* cotunnite-type PbBr2: PET-OMAD-S (machine-learned potential) unit cell volume (12 atoms) 359.7 Å³, volume per atom 29.98 Å³
* WOI3 (P4_2/mnm): r2SCAN+U+rVV10 unit cell volume (20 atoms) 609.6 Å³
* Zr6W (R-3): PBEsol unit cell volume (hexagonal axes, Z = 3) 440.3 Å³
* sinoite (Si2N2O): PBE unit cell volume 243.5 Å³, number of atoms in the cell 20, volume per atom 12.18 Å³
* Ba2CaReS6 (I4/m): PBE unit cell volume (20 atoms) 506.2 Å³
* ZrYAg6 (R-3m): SevenNet-l3i5 (machine-learned potential) unit cell volume (hexagonal axes, 24 atoms) 477.7 Å³
* CsCl-type RhIn: RPBE unit cell volume (Z = 1) 35.04 Å³
* TiFeRhGe (F-43m): r²SCAN unit cell volume 214.4 Å³, number of atoms in the cell 16, volume per atom 13.40 Å³